Sn3CaTe4 (R-3m) by r2SCAN+rVV10 => total magnetic moment per formula unit 0.00 μB
Fe4C2AsCl (P-6m2) by r2SCAN meta-GGA (remark: another spin order may be lower) => magnetic moment 6.97 μB per formula unit
K2CaOsO6 (Fm-3m) by DFT (PBE) => total magnetic moment per formula unit 0.00 μB
Cs2AgPS4 (P21/m) by r2SCAN+rVV10 => magnetic moment 0.00 μB/formula unit
CuMg2InSe4 (Pmn21) by r2SCAN meta-GGA => M_tot per f.u. 0.00 Bohr magnetons
Sr2AlNbO6 (Fm-3m) by r2SCAN meta-GGA => total magnetic moment 0.00 μB per formula unit
WBSe3 (R3m) by rev-vdW-DF2 => net moment per formula unit 0.00 μB
RaIn2Ga2 (I4/mmm) by DFT (PBEsol) => magnetic moment 0.00 μB/formula unit
UNiBa2S5 (Cmc2_1) by r2SCAN+rVV10 => total magnetic moment 0.00 μB/formula unit
BaFeMn2O6 (C2/m) by r2SCAN meta-GGA (remark: another spin order may be lower) => total spin moment 12.01 μB/formula unit
Al3Co2La (P6/mmm) by r2SCAN meta-GGA (remark: the magnetic order is undecided) => net magnetic moment 2.79 μB per formula unit
GdCa3Si8 (P-4m2) by r2SCAN meta-GGA => magnetic moment 0.00 μB/formula unit
In2KSb2 (C2/m) by r2SCAN+rVV10 => net moment 0.00 μB/formula unit
Ca3CrN4 (Pmn21) by HSE06 hybrid DFT => magnetic moment 0.00 μB/formula unit
PtCo (P6_3/mmc) by DFT (PBE) => M_tot per f.u. 2.19 Bohr magnetons
Ir2CrGaO8 (Immm) by LDA+U (remark: another spin order may be lower) => magnetic moment 1.82 μB per formula unit